Calculated properties

- InIr2Y2 (space group Immm): DFT-r2SCAN nearest neighbours (Ir–Ir) 2.56 Å, nearest neighbours (Ir–In) 2.75 Å, nearest neighbours (Y–Ir) 2.97 Å
- ScCo3Ge2 (space group C2/m): DFT-r2SCAN nearest neighbours (Co–Ge) 2.24 Å, nearest neighbours (Co–Co) 2.38 Å, nearest neighbours (Sc–Co) 2.84 Å, nearest neighbours (Sc–Ge) 2.88 Å
- Ga2In5Sn4 (space group P2/m): DFT-r2SCAN nearest neighbours (Ga–Ga) 2.83 Å, nearest neighbours (Ga–Sn) 3.05 Å, nearest neighbours (In–In) 3.16 Å
- Ca2CoIr3 (space group R-3m): DFT-r2SCAN nearest neighbours (Co–Ir) 2.59 Å, nearest neighbours (Ca–Ir) 3.04 Å
- Na8GeSi6O18 (space group R-3m): DFT-r2SCAN nearest neighbours (Si–O) 1.57 Å, nearest neighbours (Ge–O) 1.90 Å, nearest neighbours (Na–O) 2.23 Å
- Cu2In2Pd2TiZr (space group P-4m2): DFT-r2SCAN nearest neighbours (Cu–In) 2.72 Å, nearest neighbours (Ti–Cu) 2.72 Å, nearest neighbours (Pd–In) 2.73 Å, nearest neighbours (Ti–Pd) 2.73 Å, nearest neighbours (Zr–Pd) 2.81 Å
- AcINa2O6 (space group P2_1/c): DFT-r2SCAN nearest neighbours (I–O) 1.87 Å, nearest neighbours (Na–O) 2.37 Å, nearest neighbours (Ac–O) 2.40 Å
- Ag4Mg2Sr3 (space group C2/m): DFT-r2SCAN nearest neighbours (Mg–Ag) 2.82 Å, nearest neighbours (Ag–Ag) 2.88 Å, nearest neighbours (Sr–Ag) 3.21 Å
- SnTe (space group R3m): r2SCAN+rVV10 nearest neighbours (Sn–Te) 3.08 Å
- Y2TaMnSi2 (space group P-4m2): DFT-r2SCAN nearest neighbours (Mn–Si) 2.63 Å, nearest neighbours (Ta–Si) 2.63 Å, nearest neighbours (Y–Si) 2.95 Å
- AlFeNbRu (space group F-43m): DFT-r2SCAN nearest neighbours (Fe–Al) 2.61 Å, nearest neighbours (Nb–Fe) 2.61 Å, nearest neighbours (Nb–Ru) 2.61 Å
- Br3NPuY (space group C2/m): r2SCAN+rVV10 nearest neighbours (Y–N) 2.25 Å, nearest neighbours (Pu–N) 2.34 Å, nearest neighbours (Y–Br) 2.89 Å, nearest neighbours (Pu–Br) 2.99 Å